At the r2SCAN+rVV10 level, La5Se6Y in C2/m, #12 shows an elastic stiffness constant C44 of 62.6 GPa, an elastic stiffness constant C55 of 62.1 GPa, an elastic stiffness constant C66 of 39.6 GPa, an elastic stiffness constant C15 of -32.2 GPa, an elastic stiffness constant C25 of 32.5 GPa and an elastic stiffness constant C35 of 0.3 GPa.

At the GAM level, Cd3MgSeTe3 in Amm2, #38 shows a computed minimum direct band gap of 0.815 eV.

According to AM05, BaYS2F in P4/mmm (remark: doubtful: it includes the strain energy of another functional's geometry) has a formation energy per atom of -2.74 eV per atom.

According to r2SCAN+U, Ni3O6Pd in R3, #146 has an elastic stiffness constant C11 of 342 GPa, an elastic stiffness constant C12 of 149 GPa, an elastic stiffness constant C13 of 145 GPa, an elastic stiffness constant C33 of 288 GPa, an elastic stiffness constant C44 of 101 GPa and an elastic stiffness constant C14 of -2.0 GPa.

According to HSE06, Sc2Te in I4/mmm (+3% biaxial strain in the (001) plane, other dimensions held) has a DOS near EF (about ±0.2 eV) of 0.842 states/eV per atom, a strain energy Es of 21.11 meV/atom and an average in-plane normal stress (+ tensile, − compressive) of 4.599 GPa.

According to vdW-DF-C09, BaSnS3 in R-3c (remark: doubtful: the gap is so narrow that the bands may be inverted) has a hole eff. mass (directional harmonic avg.) of 0.435 m_e.

According to r2SCAN+rVV10, SbAs2P in Pm has a mean imaginary part of the interband dielectric function from 800 to 2500 nm of 8.9.

According to r²SCAN, BaGa2Al4 in Cmmm (remark: doubtful: the k-mesh, or the interpolation on it, may be too coarse) has a lattice parameter a of 4.468 angstrom and a c lattice constant of 4.420 angstrom.

According to HSE06, Co3Nb2Ru7 in Pm, #6 (remark: doubtful: the cells may be in different spin or electronic states, so their differences needn't come from the stated change) has a spin polarization near the Fermi level of -4.86 % and a highest spin moment of any atom of 2.254 μB.

According to r²SCAN, CCaFe2Ga2 in P4/mmm, #123 has a reflectivity (450 nm) of 49 %, a reflectivity (550 nm) of 44 %, a reflectivity (633 nm) of 44 % and a reflectivity (650 nm) of 44 %.

At the r2SCAN+rVV10 level, tetragonal PdHg(110)/cubic AlAs(110) (remark: this method failed a lab check: work of separation) shows a work per unit area to separate the interface into two free surfaces of 1.19 J m-2.

At the HSE06 level, Ba2MgAsP in Cmc21 shows a computed direct gap Eg^dir of 1.60 eV and a computed Eg^SOC of 1.39 eV.